Calculated properties

[DFT-r2SCAN] GaB2As3 [P3m1, no. 156]: lowest zone-center optical phonon frequency (negative if imaginary) = 78.60 cm^-1
[r²SCAN+rVV10] a-Zn19.5Si11.3W6.8O62.4 (remark: a learned potential made the glass): average BEC of O = -1.85 e, average BEC of Si = 3.35 e, average BEC of W = 5.19 e, average BEC of Zn = 2.18 e
[DFT (LDA)] Hf2SnN MAX phase [P63/mmc, no. 194]: formation energy from the elements = -1.33 eV/atom
[DFT-r2SCAN] TaAuGa2 [P4/mmm, no. 123]: compression modulus = 159 GPa
[DFT-r2SCAN] Sc3Co2Al [P4/mmm, no. 123]: C11 = 165 GPa, C12 = 53.9 GPa, C13 = 60.7 GPa, C33 = 146 GPa, C44 = 74.0 GPa, C66 = 79.0 GPa
[DFT-r2SCAN] K2AuH3 [C2/c, no. 15]: NN Au–H separation = 1.67 Å, NN K–H separation = 2.67 Å
[DFT-r2SCAN] BaCdTiSe4 [P4/nbm, no. 125]: density ρ = 4.532 g/cc, average nearest-neighbor distance = 2.589 Å, lattice parameter along the a axis = 8.338 Å, unit cell dimension c = 6.466 Å, average of the 4 shortest interatomic distances from the Cd site = 2.652 Å
[r²SCAN+rVV10] Nb4PTe4 [Pbam]: density of states at the Fermi energy including spin-orbit interaction = 0.29 per eV per atom